Calculated properties

Al8Ba4O15 (P6_322) was studied in r²SCANh, where its E_f equals -3.24 eV/atom. Zn2MnBaGeAs (Cmcm) was studied in DFT-r2SCAN, where its shear elastic modulus equals 31 GPa and its E equals 78 GPa. Within DFT-r2SCAN, GaMoVC (P-6m2) is found to have an unscreened Drude plasma energy of 3.95 eV, a smallest principal value of unscreened ħω_p of 1.54 eV, a lowest bulk plasmon energy of 19.91 eV, a solar absorptance of an opaque sample of 46 %, a luminous transmittance of a 10 nm thick film of 23 % and a hyperbolic window width of 0.01 eV. Sc2CaSe4 (P2/m) was studied in r²SCAN+rVV10, where its shear elastic modulus equals 35.2 GPa, its E equals 86.3 GPa, its Poisson ratio equals 0.22, its density equals 4.22 g/cm³, its K equals 51.4 GPa and its universal anisotropy factor AU equals 0.45.